Simulation summary

With r²SCAN, we obtain for LiWSbO6 (P-421m) a unit cell volume (Z = 2) of 200.0 Å³.

With r2SCAN+rVV10, we obtain for orthorhombic Tl2MgTe2 (No. 72) a conventional cell volume of 687.8 Å³ and a number of atoms in the cell of 20.

Calculations on tetragonal ScIn2Al (No. 119) with LAK yield a unit cell volume (Z = 2) of 176.8 Å³.

With GGA-PBEsol, we obtain for alpha-titanium a conventional cell volume (2 atoms) of 33.44 Å³ and a volume per atom of 16.72 Å³.

Calculations on tetragonal K4IrO4 (No. 87) with MACE-MPA-0+D3(BJ) (machine-learned potential) yield a unit cell volume (18 atoms) of 323.7 Å³ and a volume per atom of 17.98 Å³.

With GGA-PBE, we obtain for cubic AuBi2 (No. 225) a cell volume (Z = 4) of 354.9 Å³.

Calculations on tetragonal YPd4Al8 (No. 139) with r²SCAN yield a unit-cell volume of 416.8 Å³ and a number of formula units Z of 2.

With r²SCAN, we obtain for Lu2ZrO5 (Cmcm) a volume of the unit cell of 478.4 Å³, a number of formula units Z of 4 and a volume per atom of 14.95 Å³.

With r²SCAN, we obtain for hexagonal InCuAl2O4 (No. 187) a unit cell volume of 86.61 Å³ and a number of atoms in the cell of 8.

With PET-OMat-S (machine-learned potential), we obtain for CuAu-ordered GaAlAs2 (No. 115) a cell volume (4 atoms) of 94.71 Å³ and a volume per atom of 23.68 Å³.

With r²SCAN, we obtain for tetragonal MoAu2Cu (No. 123) a unit cell volume (4 atoms) of 61.37 Å³ and a volume per atom of 15.34 Å³.

Calculations on tetragonal RbNaMg2As2 (No. 99) with r2SCAN+rVV10 yield a volume of the unit cell of 158.3 Å³ and a number of formula units Z of 1.

Calculations on Sc5Se4 (I4/m) with r²SCAN yield a unit cell volume of 418.1 Å³, a number of atoms in the cell of 18 and a volume per atom of 23.23 Å³.

With SevenNet-0 (machine-learned potential), we obtain for orthorhombic Ag2HgGeS2Se2 (No. 42) a unit cell volume of 825.7 Å³ and a number of formula units Z of 4.

With GGA-PBE, we obtain for orthorhombic TmCoSn (No. 62) a unit cell volume (12 atoms) of 238.0 Å³.

Calculations on cubic LiCu (No. 221) with r²SCAN yield a unit cell volume (2 atoms) of 24.80 Å³.

Calculations on orthorhombic lithium ozonide (LiO3) (No. 44) with r²SCAN yield a unit cell volume (8 atoms) of 77.68 Å³.

With PET-OMat-S (machine-learned potential), we obtain for hexagonal Zr5CuSn3 (No. 193) a cell volume of 382.8 Å³ and a number of atoms in the cell of 18.

With HSE, we obtain for monoclinic Mg4InAl3Cr4S16 (No. 10) a unit-cell volume of 537.9 Å³ and a number of atoms in the cell of 28.

Calculations on Li4BaAs2 (R-3m) with r2SCAN+rVV10 yield a unit cell volume (hexagonal axes, 21 atoms) of 429.4 Å³.

With revPBE0, we obtain for rhombohedral Li2Zn2PSb (No. 160) a volume of the conventional unit cell (hexagonal axes, 18 atoms) of 337.1 Å³.

With LDA, we obtain for 2H-tungsten(IV) selenide a unit cell volume (6 atoms) of 117.2 Å³.

Calculations on rhombohedral NdPb5Sb4 (No. 166) with r2SCAN+rVV10 yield a volume of the conventional unit cell (hexagonal axes, Z = 3) of 979.8 Å³ and a volume per atom of 32.66 Å³.

Calculations on C13H10N2O4 (P21) with r2SCAN+rVV10 yield a cell volume V of 549.8 Å³ and a number of atoms in the cell of 58.